{"compound": "beta-tin selenide", "system": "Ni_Sn", "method": "r2SCAN+rVV10 with HSE06 band edges", "remark": "By its imaginary polar vibration the perfect crystal would distort at 0 K, and these numbers are for the undistorted form", "relaxation energy for hole capture in charge state -1 [eV]": 0.42}
{"compound": "delafossite CuYO2", "space_group": "R-3m", "system": "Cu_Y", "method": "r2SCAN with HSE06 band edges", "remark": "further charges may be stable", "lattice relaxation energy for electron capture by the -1 charge state [eV]": 0.80, "mean energy of the phonons coupled to electron capture by a center of charge -1 [meV]": 49, "lower bound on the HR factor for electron capture at charge -1": 16.4}